- ScTi₂MnO₆ (R3): r2SCAN unit-cell volume (hexagonal axes) 326.6 Å³, number of atoms in the cell 30
- BaHfTi2O7 (Imma): r2SCAN conventional cell volume (44 atoms) 542.0 Å³
- Sr2NiCoO6 (P4/mmm): PBEsol cell volume 108.1 Å³, number of formula units Z 1
- BeGeN2 (I-42d): SevenNet-0 (machine-learned potential) unit cell volume 149.7 Å³, number of atoms in the cell 16
- Pb₅Si₃C₂ (Cm): PET-OMat-S (machine-learned potential) unit cell volume (20 atoms) 481.1 Å³
- CuSi (Immm): MACE-MPA-0 (machine-learned potential) volume of the conventional unit cell (8 atoms) 113.5 Å³, volume per atom 14.18 Å³
- InPO₄ (Cmmm): PBE cell volume V (12 atoms) 123.9 Å³
- PbSi₃Ge₄ (P-43m): PBE unit cell volume 195.1 Å³, number of formula units Z 1
- Mg₂Cd₃ZnTe₆ (C222): r2SCAN cell volume 805.0 Å³, number of atoms in the cell 24
- YCoGa₅ (P4/mmm): HSE06 volume of the conventional unit cell 118.6 Å³, number of formula units Z 1
- Mg₂Au₂Ga (Fdd2): PBEsol unit cell volume (Z = 8) 736.9 Å³
- RbAgFeO₂ (Cccm): PBE+U volume of the conventional unit cell 716.8 Å³, number of atoms in the cell 40, volume per atom 17.92 Å³
- GaAlO₃ (R3m): PBEsol unit-cell volume (hexagonal axes, 15 atoms) 143.8 Å³
- C₈H₁₂N₄ (P-1): PET-OMat-S+D3(BJ) (machine-learned potential) cell volume V 224.3 Å³, number of formula units Z 1
- InAlSb₂ (P3m1): PBEsol cell volume 127.4 Å³, number of formula units Z 1
- ZrNi₂Si₆ (Immm): PBEsol volume of the conventional unit cell 263.1 Å³, number of formula units Z 2, volume per atom 14.61 Å³
- 2H-TaSe₂: r²SCAN+D3(BJ) unit cell volume 133.5 Å³, number of atoms in the cell 6
- RbCrHfF₇ (Amm2): r²SCAN+U volume of the conventional unit cell (40 atoms) 598.4 Å³
- iridarsenite (IrAs₂): LAK conventional cell volume (12 atoms) 219.0 Å³
- BeCdHgSe3 (Cm): PBEsol unit cell volume (Z = 2) 288.6 Å³
- SrBiMnFeO₅ (P4/nmm): r2SCAN volume of the unit cell (Z = 2) 236.0 Å³
- rock-salt ZrO (Fm-3m): HISS+SOC conventional cell volume 93.54 Å³, number of formula units Z 4
- Sn (P4₃2₁2): PBEsol conventional cell volume 354.5 Å³, number of atoms in the cell 12
- YZn₃Ga (I4mm): r2SCAN unit-cell volume 177.7 Å³, number of formula units Z 2, volume per atom 17.77 Å³
- HBr (I4mm): r²SCAN+D3(BJ) (remark: doubtful) cell volume V 94.24 Å³, number of formula units Z 2, volume per atom 23.56 Å³
- CuZn₂GaTe₄ (I-42m): HSE06+D3 volume of the conventional unit cell (Z = 2) 430.2 Å³
- Nd₄CdS₅F₄ (P4/nmm): PBEsol cell volume V 500.1 Å³, number of atoms in the cell 28
- Al₄ZrGeS₁₀ (Amm2): PBEsol cell volume V (32 atoms) 655.9 Å³, volume per atom 20.50 Å³
- Fe₄Co₃Ni (Im-3m): PBEsol volume of the conventional unit cell 175.7 Å³, number of formula units Z 2
- RaBeO₂ (Fd-3m): r2SCAN volume of the conventional unit cell (32 atoms) 429.1 Å³
- FeCo₃ (Pm-3m): PBEsol unit cell volume 42.26 Å³, number of formula units Z 1
- haydeeite (Cu₃Mg(OH)₆Cl₂): optB86b-vdW conventional cell volume (Z = 1) 193.3 Å³, volume per atom 10.74 Å³